First-principles data

Q: What does r²SCAN+rVV10 give for Ag₂HgSiTe₂Se₂ [C2]?
A: The distance between the nearest silicon and selenium atoms is 2.28 Å, the distance between the nearest silicon and tellurium atoms is 2.55 Å, the distance between the nearest silver and selenium atoms is 2.59 Å and the distance between the nearest mercury and tellurium atoms is 2.78 Å.

Task: estimate the DFT (r2SCAN) result for intermetallic Ti₂MnIr [Fm3̄m].
Answer: distance between the nearest titanium and iridium atoms 2.63 Å and distance between the nearest titanium and manganese atoms 2.63 Å

Q: What does r²SCAN+rVV10 give for C7H8ClNO [P21/c]?
A: The distance between the nearest hydrogen and nitrogen atoms is 1.05 Å, the distance between the nearest carbon and hydrogen atoms is 1.08 Å, the distance between the nearest carbon and oxygen atoms is 1.22 Å, the NN C–C separation is 1.37 Å and the distance between the nearest hydrogen and chlorine atoms is 2.00 Å.

Q: What does r²SCAN+U give for rubidium potassium neptunium chloride (Rb₂KNpCl₆) [P2₁/c]?
A: The distance between the nearest neptunium and chlorine atoms is 2.75 Å, the distance between the nearest potassium and chlorine atoms is 3.07 Å and the distance between the nearest rubidium and chlorine atoms is 3.29 Å.

Q: What does DFT (r2SCAN) give for ZrTiCS [P6̄m2]?
A: The distance between the nearest titanium and carbon atoms is 2.19 Å, the distance between the nearest zirconium and carbon atoms is 2.30 Å, the distance between the nearest titanium and sulfur atoms is 2.54 Å and the distance between the nearest zirconium and sulfur atoms is 2.67 Å.

Q: What does DFT (r2SCAN) give for intermetallic HfPt₄Cu₃ [I4/mmm]?
A: The distance between the nearest platinum and copper atoms is 2.63 Å and the distance between the nearest hafnium and platinum atoms is 2.74 Å.

Task: estimate the DFT (r2SCAN) result for Ba₃Sr(C₂O₄)₄ [P1].
Answer: distance between the nearest carbon and oxygen atoms 1.25 Å, distance between the nearest strontium and oxygen atoms 2.58 Å and distance between the nearest barium and oxygen atoms 2.72 Å

Q: What does r²SCAN+rVV10 give for strontium calcium lanthanum telluride (Sr₃Ca₂LaTe₆) [C2/m]?
A: The distance between the nearest calcium and tellurium atoms is 3.19 Å, the distance between the nearest lanthanum and tellurium atoms is 3.24 Å and the distance between the nearest strontium and tellurium atoms is 3.28 Å.

Q: What does DFT (r2SCAN) give for Rb3Na2NpF9 [P-3m1]?
A: The distance between the nearest neptunium and fluorine atoms is 2.16 Å, the distance between the nearest sodium and fluorine atoms is 2.20 Å and the distance between the nearest rubidium and fluorine atoms is 2.70 Å.

Task: estimate the r²SCAN+U result for iron tungsten oxide (Fe₂WO₆) [Pbcn].
Answer: distance between the nearest tungsten and oxygen atoms 1.88 Å and distance between the nearest iron and oxygen atoms 1.94 Å

Q: What does DFT (r2SCAN) give for intermetallic FeNi₃Zn₂ [P4/mmm]?
A: The distance between the nearest iron and nickel atoms is 2.48 Å and the distance between the nearest nickel and zinc atoms is 2.49 Å.

Task: estimate the r²SCAN+U+rVV10 result for Cr₃TeBr₇ [P3m1].
Answer: distance between the nearest chromium and bromine atoms 2.52 Å and distance between the nearest chromium and tellurium atoms 2.69 Å